Q: What does DFT-PBE give for AgAl3 (#123)?
A: The heat of formation is -0.01 eV/atom.

Task: estimate the DFT-r2SCAN result for CsAuSe2 (P4/mbm).
Answer: heat of formation -0.73 eV/atom

Task: estimate the BLYP result for Al2Co (#164).
Answer: heat of formation -0.23 eV/atom

Task: estimate the DFT-r2SCAN result for CaTl2F4 (#139).
Answer: heat of formation -2.88 eV/atom